Crystal & Space group & Functional & Result \\
\hline
strontium monoaluminate (SrAl2O4) & No. 4 & r2SCAN meta-GGA & root-mean-square displacement of Sr along one axis at 298 K 0.091 Å; root-mean-square displacement of Al along one axis at 298 K 0.072 Å; root-mean-square displacement of O along one axis at 298 K 0.097 Å \\
BaCu2Si2O7 & Pnma & r2SCAN meta-GGA & root-mean-square displacement of Ba along one axis at 298 K 0.095 Å; root-mean-square displacement of Cu along one axis at 298 K 0.080 Å; root-mean-square displacement of Si along one axis at 298 K 0.071 Å; root-mean-square displacement of O along one axis at 298 K 0.095 Å \\
Pt2CsSe3 & No. 166 & r²SCAN+rVV10 & root-mean-square displacement of Cs along one axis at 298 K 0.160 Å; root-mean-square displacement of Pt along one axis at 298 K 0.108 Å; root-mean-square displacement of Se along one axis at 298 K 0.116 Å \\
La4Co3MnO12 & P-1 & r²SCAN+U & root-mean-square displacement of La along one axis at 298 K 0.072 Å; root-mean-square displacement of Co along one axis at 298 K 0.059 Å; root-mean-square displacement of Mn along one axis at 298 K 0.055 Å; root-mean-square displacement of O along one axis at 298 K 0.086 Å \\
SrTi2O5 & Cmcm & r2SCAN meta-GGA & root-mean-square displacement of Sr along one axis at 298 K 0.106 Å; root-mean-square displacement of Ti along one axis at 298 K 0.077 Å; root-mean-square displacement of O along one axis at 298 K 0.089 Å \\
zirconium tin carbide MAX phase & - & r2SCAN meta-GGA & root-mean-square displacement of Zr along one axis at 298 K 0.058 Å; root-mean-square displacement of Sn along one axis at 298 K 0.085 Å; root-mean-square displacement of C along one axis at 298 K 0.067 Å \\
ordered FrBr0.75Cl0.25 & No. 221 & r²SCAN+rVV10 & root-mean-square displacement of Fr along one axis at 298 K 0.208 Å; root-mean-square displacement of Br along one axis at 298 K 0.210 Å; root-mean-square displacement of Cl along one axis at 298 K 0.221 Å \\
sulvanite-type copper vanadium telluride & No. 215 & r²SCAN+rVV10 & root-mean-square displacement of Cu along one axis at 298 K 0.117 Å; root-mean-square displacement of V along one axis at 298 K 0.090 Å; root-mean-square displacement of Te along one axis at 298 K 0.104 Å \\
ThCrS3 & No. 62 & r2SCAN meta-GGA & root-mean-square displacement of Cr along one axis at 298 K 0.109 Å; root-mean-square displacement of Th along one axis at 298 K 0.084 Å; root-mean-square displacement of S along one axis at 298 K 0.090 Å \\
Zr3ON & No. 148 & r2SCAN meta-GGA & root-mean-square displacement of Zr along one axis at 298 K 0.056 Å; root-mean-square displacement of O along one axis at 298 K 0.070 Å; root-mean-square displacement of N along one axis at 298 K 0.064 Å \\
EuSnSbO6 & P312 & r2SCAN meta-GGA & root-mean-square displacement of Eu along one axis at 298 K 0.072 Å; root-mean-square displacement of Sn along one axis at 298 K 0.065 Å; root-mean-square displacement of Sb along one axis at 298 K 0.062 Å; root-mean-square displacement of O along one axis at 298 K 0.083 Å \\
InAl11O17 & P63/mmc & r2SCAN meta-GGA & root-mean-square displacement of In along one axis at 298 K 0.181 Å; root-mean-square displacement of Al along one axis at 298 K 0.059 Å; root-mean-square displacement of O along one axis at 298 K 0.069 Å \\